Calculated properties

According to r²SCAN, rhombohedral Ag3Al5 (R3m, rhombohedral) has a heat of formation of -0.02 eV atom⁻¹.
At the r²SCAN+rVV10 level, rhombohedral K4InNp3S8 (R-3m, rhombohedral) shows a heat of formation of -1.72 eV atom⁻¹.
At the r²SCAN level, hexagonal V2CuAl3 (P6_3/mmc, hexagonal) shows a heat of formation of -0.32 eV atom⁻¹.
According to r²SCAN+rVV10, C40H32N2O2 (C2) has a heat of formation of -0.06 eV atom⁻¹.
At the r²SCAN level, InSbO4 (I41md) shows a heat of formation of -1.68 eV atom⁻¹.
At the r²SCAN level, monoclinic Ag2ZnIn2S5 (Cm, monoclinic) shows a heat of formation of -0.64 eV atom⁻¹.
At the r²SCAN level, orthorhombic BaMgPt (Pnma, orthorhombic) shows a heat of formation of -0.72 eV atom⁻¹.
According to r²SCAN, tetragonal AgZnSn (I4/mmm, tetragonal) has a heat of formation of 0.07 eV atom⁻¹.